DFT results

When a random solid solution of Zn0.886Hg0.114Se [F-43m] is calculated with r2SCAN+rVV10, the volume per atom is 23.1 Å^3/atom.

We ran r2SCAN+rVV10 with HSE06 band edges on Fm-3m NaF(100) on Pm-3m RbCaF3(100) and found that its VBO (NaF relative to RbCaF3) is 0.341 eV and its CBO (NaF relative to RbCaF3) is 0.460 eV.